Q: What does r2SCAN+U give for AgBiCuO4 (Imma)?
A: The ħω_p is 0.60 eV, the RMS Fermi velocity is 1.72 ×10⁵ m/s, the λ × ρ_0 is 332 ×10⁻¹⁶ Ω m², the smallest intraband plasma frequency is 0.56 eV, the max. plasma freq. is 0.66 eV and the ρλ product along the best axis is 246 ×10⁻¹⁶ Ω m².